Simulation summary

When Mg4 Mn1 Pd5 in #123 is calculated with HSE (remark: not the ground state), the calculated bandgap energy is 0.00 eV. We ran GGA-PBEsol on Ti2Co in Fd-3m and found that its atomic volume is 14.2 Å³ per atom. We ran PET-MAD-S 1.6 (machine-learned potential) on Mg2Si in Fm-3m and found that its wavenumber of the lowest-lying optical phonon at the Brillouin zone centre (negative if imaginary) is 270.1 1/cm. When Hf₀.₅Si₀.₂₃Lu₀.₁₄Al₀.₁₃O₁.₈₆₅ glass is calculated with r2SCAN+rVV10 (remark: a learned potential made the glass), the ion-clamped dielectric constant is 3.58 and the relative permittivity εr (static) is 13.5.